According to r²SCAN, Pd2Au (space group No. 139) has a R(450 nm) of 57 %, a R(550 nm) of 64 %, a R(633 nm) of 67 % and a R(650 nm) of 67 %.
According to r²SCAN, YMg2Pd3 (space group No. 123) has a R(450 nm) of 50 %, a R(550 nm) of 56 %, a R(633 nm) of 63 % and a R(650 nm) of 65 %.
At the r²SCAN level, BaMg9Ag2 (space group No. 141) shows a R(450 nm) of 75 %, a R(550 nm) of 72 %, a R(633 nm) of 72 % and a R(650 nm) of 72 %.
At the r²SCAN level, HfZn5 (space group No. 65) shows a R(450 nm) of 48 %, a R(550 nm) of 51 %, a R(633 nm) of 58 % and a R(650 nm) of 59 %.
According to r2SCAN+rVV10, SrNb3Se6 (space group P63/mcm) has a R(450 nm) of 37 %, a R(550 nm) of 39 %, a R(633 nm) of 35 % and a R(650 nm) of 35 %.
According to r²SCAN, InGa2Sn (space group No. 123) has a R(450 nm) of 89 %, a R(550 nm) of 88 %, a R(633 nm) of 88 % and a R(650 nm) of 89 %.
According to r²SCAN, ScZr2Co2 (space group No. 127) has a R(450 nm) of 56 %, a R(550 nm) of 55 %, a R(633 nm) of 57 % and a R(650 nm) of 58 %.
At the r²SCAN level, Pd6PtAg (space group No. 123) shows a R(450 nm) of 65 %, a R(550 nm) of 68 %, a R(633 nm) of 71 % and a R(650 nm) of 72 %.
According to r²SCAN, Dy3Ag4Sn4 (space group No. 71) has a R(450 nm) of 50 %, a R(550 nm) of 48 %, a R(633 nm) of 48 % and a R(650 nm) of 49 %.
At the r²SCAN level, Cu2SiSe3 (space group No. 44) shows a R(450 nm) of 31 %, a R(550 nm) of 31 %, a R(633 nm) of 28 % and a R(650 nm) of 27 %.
At the r²SCAN level, CaAuGaAl (space group No. 36) shows a R(450 nm) of 58 %, a R(550 nm) of 54 %, a R(633 nm) of 56 % and a R(650 nm) of 55 %.
According to r²SCAN, Ca2MgZn4Ge3 (space group No. 115) has a R(450 nm) of 52 %, a R(550 nm) of 51 %, a R(633 nm) of 51 % and a R(650 nm) of 51 %.